DFT results

We ran PBEsol with the coupling to phonons on hexagonal intermetallic SrHg₃ (P6₃/mmc) and found that its electronic specific heat coefficient γ is 9.91 mJ/(mol K²). When 1T-TiTe₂ (P3̄m1) is calculated with PBEsol with the coupling to phonons, the electronic specific heat coefficient γ is 4.99 mJ/(mol K²). We ran PBEsol with the coupling to phonons on trigonal BaInGe (barium indium germanide) (P3m1) and found that its electronic specific heat coefficient γ is 5.58 mJ/(mol K²). We ran PBEsol with the coupling to phonons on tetragonal intermetallic Zr₃Ru (P4/mmm) and found that its electronic specific heat coefficient γ is 12.30 mJ/(mol K²). We ran PBEsol with the coupling to phonons on cubic intermetallic Li₂MgZn (F4̄3m) and found that its electronic specific heat coefficient γ is 4.95 mJ/(mol K²). When hexagonal LiRh₆Si₄ (lithium rhodium silicide) (P6̄m2) is calculated with PBEsol with the coupling to phonons, the electronic specific heat coefficient γ is 14.31 mJ/(mol K²). We ran PBEsol with the coupling to phonons on orthorhombic Sr₆GaGe (strontium gallium germanide) (Amm2) and found that its electronic specific heat coefficient γ is 22.68 mJ/(mol K²). When cubic Mg₂RhH₆ (magnesium rhodium hydride) (Fm3̄m) is calculated with PBEsol with the coupling to phonons, the electronic specific heat coefficient γ is 10.47 mJ/(mol K²).